We ran r2SCAN meta-GGA on FeCo4Ni4 [I4/mmm] and found that its net moment m per formula unit is 12.89 Bohr magnetons.
When orthorhombic copper germanate is calculated with rVV10 (remark: not the ground state), the net moment m per formula unit is 0.99 Bohr magnetons.
When rhombohedral CdO6Sn2Zn [#146] is calculated with r2SCAN meta-GGA, the net moment m per formula unit is 0.00 Bohr magnetons.
We ran r²SCAN+U on trigonal FeMo2O8Tl [#147] and found that its net moment m per formula unit is 0.00 Bohr magnetons.
We ran rev-vdW-DF2 on rhombohedral Se2SrTl2Xe [#166] and found that its net moment m per formula unit is 0.00 Bohr magnetons.
We ran rev-vdW-DF2 on trigonal Br2SSc2 [#156] and found that its net moment m per formula unit is 0.00 Bohr magnetons.
We ran r2SCAN meta-GGA on rhombohedral LiRh4Sc3 [#166] and found that its net moment m per formula unit is 0.00 Bohr magnetons.
We ran DFT (PBEsol) on tetragonal CoNi6Pt [#123] (remark: another spin order may be lower) and found that its net moment m per formula unit is 6.01 Bohr magnetons.
We ran r2SCAN meta-GGA on orthorhombic Al3Mo2Sr3 [#38] and found that its net moment m per formula unit is 0.00 Bohr magnetons.
We ran r2SCAN meta-GGA on SnGe19Si12 [I-43m] and found that its net moment m per formula unit is 0.00 Bohr magnetons.
We ran r2SCAN meta-GGA on ScZn3 [Pm-3m] and found that its net moment m per formula unit is 0.00 Bohr magnetons.
We ran r2SCAN meta-GGA on rhombohedral InO7VW [#146] and found that its net moment m per formula unit is 0.00 Bohr magnetons.